Formula & Symmetry & System & Functional & Remark & Result & experiment \\
\hline
V$_{4}$GaPb & #123 & - & DFT-PBEsol & - & DOS within ~0.4 eV of E$_{F}$ 0.774 states/eV per atom & - \\
Cd3ZnO4 & Pmn21 & Li on Zn's site & r2SCAN with HSE06 band edges & - & E(−/+) - E$_{VBM}$ 0.25 eV; E$_{CBM}$ - E(−/+) 1.05 eV & - \\
Sc$_{4}$BiSbN & #63 & - & DFT-r2SCAN & - & fractional change in magnetic moment per fractional change in volume 2.43; bulk modulus 85.9 GPa & - \\
Mg$_{6}$Rh$_{5}$Pt & #71 & - & DFT-r2SCAN & metallic, and in good metals electrons carry most of the heat & B/G 1.93; longitudinal acoustic velocity 5.25 km/s; shear sound velocity 2.91 km/s; mean acoustic wave velocity 3.24 km/s; Debye temperature T$_{D}$ 392 K; minimum lattice thermal conductivity κ$_{min}$ 1.0 W/m·K & - \\
Sc$_{6}$CN$_{2}$(20$\bar{1}$) slab & #12 & 3 Sc termination above CN$_{2}$ & DFT-r2SCAN & - & surface formation energy 1.4 J/m² & - \\
InPd$_{4}$Sb$_{3}$ & #44 & - & DFT-r2SCAN & - & bulk modulus K 116 GPa & - \\
IrCu$_{3}$ & #166 & - & DFT-r2SCAN & - & mean atomic volume 12 A^3/atom & - \\
PaRu$_{2}$Al & #225 & - & DFT-r2SCAN & - & formation energy per atom -0.6 eV atom⁻¹ & - \\
TiZnB & #164 & - & DFT-r2SCAN & - & mean atomic volume 12 A^3/atom & - \\
Ti$_{2}$InC & #194 & - & revPBE & - & formation energy per atom -0.7 eV atom⁻¹ & - \\
B8 MgTe & - & +1% biaxial strain parallel to (0001) & DFT-PBEsol & - & lowest ω$_{opt}$(Γ) (< 0 if imaginary) 92.70 cm^-1; ε$_{∞}$ (isotropic average) 9.091; zero-frequency electronic refractive index (directional average) 3.015; double refraction (n$_{e}$ − n$_{o}$) 0.022 & - \\
krausite (KFe(SO$_{4}$)$_{2}$·H$_{2}$O) & - & - & r2SCAN+U shifted to the HSE06 gap & - & n(589 nm) at 10° from c 1.65; index of refraction at 589 nm approximately perpendicular to the bc-plane 1.71; n$_{b}$(589 nm) 1.73 & refractive index = 1.65 (krausite, at 589 nm, single value) \\
monoclinic HfO$_{2}$ & - & defect pair of a substitutional Sn impurity at the Hf site and a substitutional Sr impurity at the Hf site & DFT-HSE06 & the host may rearrange around Sn_Hf–Sr_Hf(0) & E(2−/0) - E$_{VBM}$ 1.32 eV; E$_{CBM}$ - E(2−/0) 4.37 eV & - \\
Cs2GdScSe4 & P-3m1 & - & r2SCAN+rVV10 shifted to the HSE06 gap & - & ordinary refractive index at 589 nm 2.61; refractive index n$_{c}$ at 589 nm 2.45 & - \\
Se$_{2}$S & #4 & -3.6% biaxial strain parallel to (001), zero out-of-plane strain & HSE06+D3 & - & computed band gap E$_{g}$ 2.5 eV & - \\
PdPtBi$_{2}$ & #164 & - & DFT-r2SCAN & - & shear modulus G 28.1 GPa; E-modulus 77.6 GPa; Poisson coefficient 0.38; mass per unit volume 13.1 g/cm3; bulk modulus 107 GPa; Ranganathan–Ostoja-Starzewski anisotropy index 0.27 & - \\
RaBe$_{2}$Si$_{2}$O$_{7}$ & #31 & - & r2SCAN+SOC & - & VB spin splitting 38 meV; CB spin splitting 0.00 meV; conduction band spin splitting parameter α$_{c}$ 0.08 eV Å & - \\
Ba$_{2}$SnO$_{4}$ & #55 & at the lattice parameters of Ba$_{2}$PtO$_{4}$ & DFT-PBEsol & - & lowest ω$_{opt}$(Γ) (< 0 if imaginary) 64.85 cm^-1 & - \\
PrHo3S6 & P21/m & at 300 K & DFT-r2SCAN & - & a-axis phonon thermal conductivity κ$_{ph}$ 2.6 W/m·K; b-axis lattice thermal conductivity 4.5 W/m·K; lattice thermal conductivity along the c axis 3.5 W/m·K & - \\
InBNAs & #38 & - & AK13 & - & hole effective mass (harmonic mean over directions) 0.299 m_e & - \\
Na$_{6}$Be$_{3}$(BO$_{3}$)$_{4}$ & #161 & - & DFT-r2SCAN & - & r2SCAN electronic dielectric constant 2.28 & - \\
CuNi$_{2}$IrO$_{6}$ & #1 & - & r2SCAN+U & - & mean atomic volume 10 A^3/atom & - \\
ordered Ba$_{0.6}$Sr$_{0.4}$Cl$_{2}$ & #166 & - & G0W0 with the Bethe-Salpeter equation (from r2SCAN) & - & G0W0-BSE energy of the first direct exciton 7.55 eV; computed binding energy of the exciton associated with the optical gap 0.83 eV & - \\
Ca$_{2}$ZnPuO$_{6}$ & #14 & - & r2SCAN+U & - & ΔE$_{hull}$ 55 meV per atom; mass per unit volume 6.36 g/cm3 & - \\